Computed values

Task: estimate the r2SCAN+rVV10 result for BiTeI on Bi2Te3.
Answer: interfacial binding energy (E_b) 11.6 meV Å⁻², vdW gap width 3.67 Å and interface dipole barrier -0.0207 eV